Computed values

C12H20Ge2O2 (space group No. 14) | r²SCAN+rVV10 shifted to the HSE06 gap | principal refractive index at 589 nm (axis inclined 4° to c): 1.60 | nb(589 nm): 1.68 | n(589 nm) nearly ⊥ bc: 1.88
orthorhombic Zr2WO4(PO4)2, F_O center, site 8d at 0.03 0.17 0.42 | r²SCAN with HSE06 band edges (remark: further charges may be stable) | full width at half maximum of the emission band at room temperature for hole capture at charge 0: 0.80 eV
Ca2IrGa (space group No. 160), iridium-193 Mössbauer spectra | r²SCAN+rVV10 | Ir isomer shift relative to Ir metal: 1.34 mm/s
Na3DyEr2S6 (space group No. 12) | r²SCAN shifted to the HSE06 gap | long-wavelength refractive index: 2.21 | clamped-ion dielectric permittivity ε(∞): 4.88 | RI at 589 nm: 2.31 | long-wavelength birefringence: 0.112 | birefringence at 589 nm: 0.139 | constringence: 16
Ba4HfS6 (space group No. 167) | DFT-HSE06 | calculated direct gap Eg^dir: 3.09 eV | bandgap calculated with spin–orbit coupling (SOC): 2.94 eV | calculated minimum direct band gap with spin-orbit coupling: 3.08 eV
Sc2Ga2Sn (space group P4/mbm) | DFT-r2SCAN | interband ε2 at 3 eV: 14 | interband ε2 at 5 eV: 9.6
Sn2Hg3Se2Te3 (space group No. 160) | PET-OMat-S (machine-learned potential) | lowest zone-center optical phonon frequency (negative if imaginary): -39.09 cm-1
FeInO3 (space group R32), (10-14) surface | DFT-r2SCAN | VBM depth below vacuum: 6.11 eV
ordered Bi2Se0.5S1.5Te (space group No. 6) | OFR2 | average electron effective mass: 0.18 m0
FeAuO (space group No. 8) | DFT-r2SCAN | g(EF): 0.50 per eV per atom
Pd8Si (space group I4/mmm) | DFT-r2SCAN | average interband dielectric loss factor ε″ over the 800–2500 nm band: 47
ZrSnO4 (space group No. 65) | DFT-HSE06 | calculated Eg: 3.89 eV
Rb2Hg3S4 (space group No. 72), Va_Rb center, in the growth that favours it most | r²SCAN+rVV10 with HSE06 band edges (remark: further charges may be stable) | defect formation energy with EF halfway between the VBM and CBM: 0.53 eV
Mg5GaSn6 (space group Cmmm) | DFT-r2SCAN | resistivity–mean free path product along the worst axis: 14.5 ×10⁻¹⁶ Ω m²
YbCr2Si2 (space group I4/mmm) | DFT-r2SCAN | average interband dielectric loss factor ε″ over the 800–2500 nm band: 21
α-BaV2(P2O7)2 | r²SCAN+U | electron mass parallel to the a-axis: 31 m0 | electron effective mass along [010]: 32 m0
AuSiAs (space group No. 160) | DFT-r2SCAN | compression modulus: 73 GPa
Ho2Se3 (space group Fddd) | r²SCAN+rVV10 | m*h,b: 0.74 m0 | hole effective mass along the a axis: 0.79 m0 | hole mass parallel to the c-axis: 0.90 m0
RbKFe2P2 (space group P4mm) | DFT-HSE06 | calculated Eg: 0.00 eV
Ni3GaTe2, 2D form | rVV10 | DOS near EF (about ±0.2 eV): 0.669 states/eV per atom
La2Mg3SiP6 (space group No. 62) | DFT-r2SCAN | average electron effective mass: 0.59 m0
Ca3PbSe4 (space group Pm-3m) | AMSET without the carriers' screening of phonons (r²SCAN's bands fitted to HSE06's, with spin-orbit coupling) | ratio of POP to total scattering rate for electrons in the pristine crystal at T = 600 K: 99 % | ratio of the maximum n-type power factor along the best axis to the worst-axis power factor at the same carrier concentration (AMSET, 600 K): 1.0 | maximum n-type power factor along the best axis at 600 K (AMSET): 1.8 μW/(cm K²) | electrical conductivity at an electron concentration of 10¹⁹ cm⁻³ and 600 K (AMSET): 167 S/cm | electron drift mobility μ computed using AMSET at a carrier density of 10¹⁹ cm⁻³ and 600 K: 104 cm2/V·s
InB3NP3 (space group No. 6), at 9 GPa | DFT-HSE06 | calculated Eg: 0.00 eV
LaMg2Au4In (space group No. 166) | DFT-r2SCAN | mean Bader effective charge QB of La: 1.70 e | mean Bader effective charge QB of Mg: 1.58 e | mean Bader effective charge QB of Au: -1.35 e | mean Bader effective charge QB of In: 0.54 e